First-principles data

[r2SCAN] Ca6SbO8 in Fm-3m, no. 225 (remark: metallic, and in good metals electrons carry most of the heat): bulk over shear modulus = 1.55, longitudinal sound speed = 7.21 km/s, transverse sound speed = 4.24 km/s, mean sound speed = 4.70 km/s, Debye temperature = 573 K, minimum lattice thermal conductivity = 1.5 W/(m K)
[r2SCAN+U] Sr3CrSb2O9 in P-3m1, no. 164 (remark: metallic, and in good metals electrons carry most of the heat): bulk over shear modulus = 1.68, longitudinal sound speed = 6.92 km/s, transverse sound speed = 3.99 km/s, mean sound speed = 4.43 km/s, Debye temperature = 561 K, minimum lattice thermal conductivity = 1.5 W/(m K)
[r2SCAN] Sr2InO3F in P4/nmm, no. 129: bulk over shear modulus = 2.83, longitudinal sound speed = 5.26 km/s, transverse sound speed = 2.58 km/s, mean sound speed = 2.89 km/s, Debye temperature = 344 K, minimum lattice thermal conductivity = 0.92 W/(m K)
[r2SCAN] Y12In3Al in P4/mmm, no. 123 (remark: metallic, and in good metals electrons carry most of the heat): bulk over shear modulus = 1.56, longitudinal sound speed = 4.17 km/s, transverse sound speed = 2.45 km/s, mean sound speed = 2.72 km/s, Debye temperature = 265 K, minimum lattice thermal conductivity = 0.54 W/(m K)
[r2SCAN] RhPd4 in R-3m, no. 166 (remark: metallic, and in good metals electrons carry most of the heat): bulk over shear modulus = 2.65, longitudinal sound speed = 4.90 km/s, transverse sound speed = 2.45 km/s, mean sound speed = 2.75 km/s, Debye temperature = 334 K, minimum lattice thermal conductivity = 0.91 W/(m K)
[r2SCAN] Y4Ga2Sn5 in P2/m, no. 10 (remark: metallic, and in good metals electrons carry most of the heat): bulk over shear modulus = 1.57, longitudinal sound speed = 4.40 km/s, transverse sound speed = 2.58 km/s, mean sound speed = 2.86 km/s, Debye temperature = 291 K, minimum lattice thermal conductivity = 0.62 W/(m K)
[r2SCAN] SrCa2ZnO4 in Cmcm, no. 63: bulk over shear modulus = 1.81, longitudinal sound speed = 6.52 km/s, transverse sound speed = 3.68 km/s, mean sound speed = 4.09 km/s, Debye temperature = 504 K, minimum lattice thermal conductivity = 1.3 W/(m K)
[r2SCAN] Nb2O2(SO4)3 in Pna21, no. 33: bulk over shear modulus = 1.74, longitudinal sound speed = 4.73 km/s, transverse sound speed = 2.70 km/s, mean sound speed = 3.00 km/s, Debye temperature = 374 K, minimum lattice thermal conductivity = 0.99 W/(m K)
[r2SCAN] aluminum orthovanadate (AlVO4) in I-4, no. 82: bulk over shear modulus = 0.66, longitudinal sound speed = 3.58 km/s, transverse sound speed = 2.54 km/s, mean sound speed = 2.75 km/s, Debye temperature = 300 K, minimum lattice thermal conductivity = 0.65 W/(m K)
[r2SCAN] LiCd4Ge5O14(OH) in P-1, no. 2: bulk over shear modulus = 2.48, longitudinal sound speed = 5.07 km/s, transverse sound speed = 2.59 km/s, mean sound speed = 2.91 km/s, Debye temperature = 370 K, minimum lattice thermal conductivity = 1.0 W/(m K)
[r2SCAN] Fe3Ni3Pd2 in Pmmm, no. 47 (remark: metallic, and in good metals electrons carry most of the heat): bulk over shear modulus = 2.31, longitudinal sound speed = 5.63 km/s, transverse sound speed = 2.95 km/s, mean sound speed = 3.30 km/s, Debye temperature = 426 K, minimum lattice thermal conductivity = 1.2 W/(m K)
[r2SCAN] Mn3NiAl4 in P4/mmm (remark: metallic, and in good metals electrons carry most of the heat): bulk over shear modulus = 1.26, longitudinal sound speed = 6.40 km/s, transverse sound speed = 3.97 km/s, mean sound speed = 4.38 km/s, Debye temperature = 550 K, minimum lattice thermal conductivity = 1.4 W/(m K)
[r2SCAN] Ba3Ag4Au2 in C2/m, no. 12 (remark: metallic, and in good metals electrons carry most of the heat): bulk over shear modulus = 2.41, longitudinal sound speed = 2.88 km/s, transverse sound speed = 1.49 km/s, mean sound speed = 1.67 km/s, Debye temperature = 161 K, minimum lattice thermal conductivity = 0.34 W/(m K)
[r2SCAN] LiSmP4O12 in C2/c, no. 15: bulk over shear modulus = 1.61, longitudinal sound speed = 5.62 km/s, transverse sound speed = 3.27 km/s, mean sound speed = 3.63 km/s, Debye temperature = 465 K, minimum lattice thermal conductivity = 1.3 W/(m K)
[r2SCAN] Ni8Zn in I4/mmm (remark: metallic, and in good metals electrons carry most of the heat): bulk over shear modulus = 2.17, longitudinal sound speed = 6.03 km/s, transverse sound speed = 3.22 km/s, mean sound speed = 3.60 km/s, Debye temperature = 486 K, minimum lattice thermal conductivity = 1.4 W/(m K)
[r2SCAN] Ca3Zn4Sn2 in C2/m, no. 12 (remark: metallic, and in good metals electrons carry most of the heat): bulk over shear modulus = 1.33, longitudinal sound speed = 4.21 km/s, transverse sound speed = 2.58 km/s, mean sound speed = 2.85 km/s, Debye temperature = 298 K, minimum lattice thermal conductivity = 0.64 W/(m K)
[r2SCAN] HfGa2Al in I-4m2 (remark: metallic, and in good metals electrons carry most of the heat): bulk over shear modulus = 1.33, longitudinal sound speed = 5.21 km/s, transverse sound speed = 3.19 km/s, mean sound speed = 3.52 km/s, Debye temperature = 409 K, minimum lattice thermal conductivity = 0.98 W/(m K)
[r2SCAN+rVV10] Ca2GeSe4 in Ama2, no. 40: bulk over shear modulus = 2.12, longitudinal sound speed = 3.77 km/s, transverse sound speed = 2.03 km/s, mean sound speed = 2.26 km/s, Debye temperature = 227 K, minimum lattice thermal conductivity = 0.50 W/(m K)
[r2SCAN] γ-Co2Zn11 (remark: metallic, and in good metals electrons carry most of the heat): bulk over shear modulus = 2.07, longitudinal sound speed = 4.83 km/s, transverse sound speed = 2.62 km/s, mean sound speed = 2.92 km/s, Debye temperature = 367 K, minimum lattice thermal conductivity = 1.0 W/(m K)
[r2SCAN] BaIrTeO6 in P312, no. 149: bulk over shear modulus = 2.61, longitudinal sound speed = 4.78 km/s, transverse sound speed = 2.41 km/s, mean sound speed = 2.70 km/s, Debye temperature = 322 K, minimum lattice thermal conductivity = 0.86 W/(m K)
[r2SCAN] Ca2CuIn3 in Cm, no. 8 (remark: metallic, and in good metals electrons carry most of the heat): bulk over shear modulus = 1.73, longitudinal sound speed = 4.01 km/s, transverse sound speed = 2.29 km/s, mean sound speed = 2.55 km/s, Debye temperature = 260 K, minimum lattice thermal conductivity = 0.56 W/(m K)
[r2SCAN] cubic perovskite SrTaO3 (remark: metallic, and in good metals electrons carry most of the heat): bulk over shear modulus = 2.27, longitudinal sound speed = 6.30 km/s, transverse sound speed = 3.32 km/s, mean sound speed = 3.71 km/s, Debye temperature = 468 K, minimum lattice thermal conductivity = 1.3 W/(m K)
[r2SCAN] VNiB3 in Cmcm (remark: metallic, and in good metals electrons carry most of the heat): bulk over shear modulus = 1.54, longitudinal sound speed = 9.43 km/s, transverse sound speed = 5.56 km/s, mean sound speed = 6.16 km/s, Debye temperature = 924 K, minimum lattice thermal conductivity = 2.9 W/(m K)
[r2SCAN] double perovskite Ca2ScTaO6: bulk over shear modulus = 1.72, longitudinal sound speed = 7.40 km/s, transverse sound speed = 4.23 km/s, mean sound speed = 4.70 km/s, Debye temperature = 608 K, minimum lattice thermal conductivity = 1.7 W/(m K)